Computed values

At the r2SCAN+rVV10 level, Pu3PbRb3S8 (R-3m) shows a formation energy relative to the convex hull of 19 meV per atom, an atomisation energy per atom of 4.41 eV atom⁻¹, a density of states at the Fermi energy of 0.56 per eV per atom, a bare Sommerfeld coefficient of 20.0 mJ/(mol K²), a density of 5.46 g cm⁻³ and a formation energy per atom including spin-orbit coupling of -1.645 eV atom⁻¹.

According to DFT (r2SCAN), SnCo2La6 (Immm) has a formation energy relative to the convex hull of 54 meV per atom, an atomisation energy per atom of 4.27 eV atom⁻¹, a density of states at the Fermi energy of 0.50 per eV per atom, a bare Sommerfeld coefficient of 10.62 mJ/(mol K²), a density of 6.75 g cm⁻³ and a formation energy per atom including spin-orbit coupling of -0.242 eV atom⁻¹.

At the DFT (r2SCAN) level, IrPuRbO6 (C2/m) shows a formation energy relative to the convex hull of 72 meV per atom, an atomisation energy per atom of 4.98 eV atom⁻¹, a density of states at the Fermi energy of 0.17 per eV per atom, a bare Sommerfeld coefficient of 3.60 mJ/(mol K²), a density of 7.05 g cm⁻³ and a formation energy per atom including spin-orbit coupling of -1.927 eV atom⁻¹.

According to DFT (r2SCAN), In2Pd3Ti (Cmmm) has a formation energy relative to the convex hull of 4 meV per atom, an atomisation energy per atom of 4.23 eV atom⁻¹, a density of states at the Fermi energy of 0.37 per eV per atom, a bare Sommerfeld coefficient of 5.22 mJ/(mol K²) and a density of 9.76 g cm⁻³.

According to DFT (r2SCAN), FeCu2 (I4/mmm) has a formation energy relative to the convex hull of 100 meV per atom, an atomisation energy per atom of 4.05 eV atom⁻¹, a density of states at the Fermi energy of 0.49 per eV per atom, a bare Sommerfeld coefficient of 3.42 mJ/(mol K²) and a density of 8.67 g cm⁻³.

At the DFT (r2SCAN) level, NiRh5Se8 (F-43m) shows a formation energy relative to the convex hull of 28 meV per atom, an atomisation energy per atom of 4.18 eV atom⁻¹, a density of states at the Fermi energy of 0.61 per eV per atom, a bare Sommerfeld coefficient of 20.2 mJ/(mol K²) and a density of 7.46 g cm⁻³.

According to DFT (r2SCAN), Sr2Mg17 (R-3m) has a formation energy relative to the convex hull of 0.0 meV per atom, an atomisation energy per atom of 1.77 eV atom⁻¹, a density of states at the Fermi energy of 0.46 per eV per atom, a bare Sommerfeld coefficient of 20.3 mJ/(mol K²) and a density of 2.00 g cm⁻³.

According to DFT (r2SCAN), Sc3Cu6Ga5 (Immm) has a formation energy relative to the convex hull of 3 meV per atom, an atomisation energy per atom of 3.97 eV atom⁻¹, a density of states at the Fermi energy of 0.48 per eV per atom, a bare Sommerfeld coefficient of 15.8 mJ/(mol K²) and a density of 6.79 g cm⁻³.

According to r2SCAN+rVV10, CoLa2S (Cmcm) has a formation energy relative to the convex hull of 80 meV per atom, an atomisation energy per atom of 5.31 eV atom⁻¹, a density of states at the Fermi energy of 0.43 per eV per atom, a bare Sommerfeld coefficient of 4.04 mJ/(mol K²) and a density of 5.99 g cm⁻³.

According to DFT (r2SCAN), Sn2ZrSc3 (Cmmm) has a formation energy relative to the convex hull of 97 meV per atom, an atomisation energy per atom of 4.61 eV atom⁻¹, a density of states at the Fermi energy of 0.57 per eV per atom, a bare Sommerfeld coefficient of 7.98 mJ/(mol K²), a density of 5.60 g cm⁻³ and a formation energy per atom including spin-orbit coupling of -0.562 eV atom⁻¹.

At the r2SCAN+rVV10 level, InY6As2Se3 (C2/m) shows a formation energy relative to the convex hull of 45 meV per atom, an atomisation energy per atom of 5.32 eV atom⁻¹, a density of states at the Fermi energy of 0.28 per eV per atom, a bare Sommerfeld coefficient of 7.9 mJ/(mol K²) and a density of 5.73 g cm⁻³.

At the DFT (r2SCAN) level, Ba2CaSn2 (C2/m) shows a formation energy relative to the convex hull of 71 meV per atom, an atomisation energy per atom of 3.30 eV atom⁻¹, a density of states at the Fermi energy of 0.08 per eV per atom, a bare Sommerfeld coefficient of 0.90 mJ/(mol K²), a density of 4.65 g cm⁻³ and a formation energy per atom including spin-orbit coupling of -0.765 eV atom⁻¹.

According to DFT (r2SCAN), AgCu2PdSc4 (R-3m) has a formation energy relative to the convex hull of 14 meV per atom, an atomisation energy per atom of 4.27 eV atom⁻¹, a density of states at the Fermi energy of 0.68 per eV per atom, a bare Sommerfeld coefficient of 12.72 mJ/(mol K²) and a density of 6.02 g cm⁻³.

According to r2SCAN+rVV10, UPa2Rb2Se6 (C2/m) has a formation energy relative to the convex hull of 36 meV per atom, an atomisation energy per atom of 5.01 eV atom⁻¹, a density of states at the Fermi energy of 0.23 per eV per atom, a bare Sommerfeld coefficient of 6.1 mJ/(mol K²), a density of 5.97 g cm⁻³ and a formation energy per atom including spin-orbit coupling of -1.577 eV atom⁻¹.

According to DFT (r2SCAN), CaMnN2 (Pnma) has a formation energy relative to the convex hull of 104 meV per atom, an atomisation energy per atom of 4.50 eV atom⁻¹, a density of states at the Fermi energy of 0.28 per eV per atom, a bare Sommerfeld coefficient of 2.64 mJ/(mol K²) and a density of 4.02 g cm⁻³.

According to DFT (r2SCAN), Au2Pd6Fe (C2/m) has a formation energy relative to the convex hull of 19 meV per atom, an atomisation energy per atom of 4.12 eV atom⁻¹, a density of states at the Fermi energy of 0.56 per eV per atom, a bare Sommerfeld coefficient of 11.88 mJ/(mol K²), a density of 13.17 g cm⁻³ and a formation energy per atom including spin-orbit coupling of -0.119 eV atom⁻¹.

According to DFT (r2SCAN), Au3PtLa4 (Pmm2) has a formation energy relative to the convex hull of 4 meV per atom, an atomisation energy per atom of 4.95 eV atom⁻¹, a density of states at the Fermi energy of 0.82 per eV per atom, a bare Sommerfeld coefficient of 15.36 mJ/(mol K²), a density of 10.28 g cm⁻³ and a formation energy per atom including spin-orbit coupling of -1.003 eV atom⁻¹.

According to DFT (r2SCAN), Ga4Ag2Ca (C2/m) has a formation energy relative to the convex hull of 112 meV per atom, an atomisation energy per atom of 2.93 eV atom⁻¹, a density of states at the Fermi energy of 0.35 per eV per atom, a bare Sommerfeld coefficient of 5.81 mJ/(mol K²) and a density of 6.62 g cm⁻³.

At the DFT (r2SCAN) level, RuNb6Ta (I4/mmm) shows a formation energy relative to the convex hull of 29 meV per atom, an atomisation energy per atom of 6.73 eV atom⁻¹, a density of states at the Fermi energy of 0.80 per eV per atom, a bare Sommerfeld coefficient of 14.96 mJ/(mol K²), a density of 10.05 g cm⁻³ and a formation energy per atom including spin-orbit coupling of -0.127 eV atom⁻¹.

At the DFT (r2SCAN) level, InAg4F8 (R-3m) shows a formation energy relative to the convex hull of 127 meV per atom, an atomisation energy per atom of 3.20 eV atom⁻¹, a density of states at the Fermi energy of 0.43 per eV per atom, a bare Sommerfeld coefficient of 13.4 mJ/(mol K²) and a density of 5.19 g cm⁻³.

At the DFT (r2SCAN) level, C14 YMg2 (P63/mmc) shows a formation energy relative to the convex hull of 0.0 meV per atom, an atomisation energy per atom of 2.62 eV atom⁻¹, a density of states at the Fermi energy of 0.90 per eV per atom, a bare Sommerfeld coefficient of 6.39 mJ/(mol K²) and a density of 2.92 g cm⁻³.

According to DFT (r2SCAN), In7Ir2La (I4/mmm) has a formation energy relative to the convex hull of 30 meV per atom, an atomisation energy per atom of 3.92 eV atom⁻¹, a density of states at the Fermi energy of 0.52 per eV per atom, a bare Sommerfeld coefficient of 12.2 mJ/(mol K²), a density of 9.37 g cm⁻³ and a formation energy per atom including spin-orbit coupling of -0.427 eV atom⁻¹.

According to DFT (r2SCAN), IrVTaTi (Pmmm) has a formation energy relative to the convex hull of 81 meV per atom, an atomisation energy per atom of 6.64 eV atom⁻¹, a density of states at the Fermi energy of 0.55 per eV per atom, a bare Sommerfeld coefficient of 5.16 mJ/(mol K²), a density of 12.84 g cm⁻³ and a formation energy per atom including spin-orbit coupling of -0.541 eV atom⁻¹.

At the DFT (r2SCAN) level, V2Ru3As2 (R3m) shows a formation energy relative to the convex hull of 93 meV per atom, an atomisation energy per atom of 5.17 eV atom⁻¹, a density of states at the Fermi energy of 0.35 per eV per atom, a bare Sommerfeld coefficient of 5.74 mJ/(mol K²) and a density of 9.03 g cm⁻³.